Simulation summary

| formula | symmetry | case | method | result |
|---|---|---|---|---|
| zinc-blende SiGe | - | -1.2% [001] uniaxial strain | GFN1-xTB (tight binding) | atomic volume 23 Å3/atom |
| Mg$_{2}$Pt$_{9}$Bi | P4/mmm | - | r2SCAN | electronic DOS at the Fermi energy 0.62 per eV per atom |
| W2B3 | R-3m | - | r2SCAN+rVV10 | shear modulus μ 232 GPa; Young modulus 560 GPa |
| Mn$_{8}$Si | Fmm2 | - | r2SCAN | total magnetic moment per atom 0.6 μB per atom |
| RuNi$_{3}$SiGe | P-6m2 | - | LDA | atomic volume 12 Å3/atom |
| BaFe$_{3}$(PO$_{4}$)$_{3}$ | Imma | - | r2SCAN+U | μ_0M_s 0.15 T |
| BaFeAtO$_{6}$ | P312 | - | r2SCAN+U shifted to the HSE06 gap | theoretical absorption onset relative to the band gap 0.34 eV; absorption threshold for vertical transitions at α = 10 μm⁻¹ 3.53 eV; α$_{direct}$ at λ = 589 nm 0.17 per μm; limiting efficiency of a 0.5-micrometre-thick solar cell based on the direct absorption spectrum 13.1 % |
| H4KPd2Rb3 | No. 38 | -0.8% uniaxial strain along [010] | r2SCAN | lowest zone-center optical phonon frequency (negative if imaginary) 38.68 cm^-1 |